Calculated properties

According to r²SCAN+U+rVV10, O1-nickel dioxide (for T = 600 K) has a lattice thermal conductivity of 120 W/(m K), an isotopically pure lattice thermal conductivity of 130 W/(m K), a lattice thermal conductivity in 100 nm grains of 67 W/(m K), a lattice thermal diffusivity of 31 mm²/s, an isochoric heat capacity of 3.81 MJ/(m³ K) and a heat capacity weighted anharmonic linewidth percent of frequency of 0.47.
At the r²SCAN level, orthorhombic La2MgZnS5 in No. 36 (for T = 600 K) shows a lattice thermal conductivity of 1.3 W/(m K), an isotopically pure lattice thermal conductivity of 1.3 W/(m K), a lattice thermal conductivity in 100 nm grains of 1.1 W/(m K), a lattice thermal diffusivity of 0.69 mm²/s, an isochoric heat capacity of 1.89 MJ/(m³ K) and a heat capacity weighted anharmonic linewidth percent of frequency of 6.1.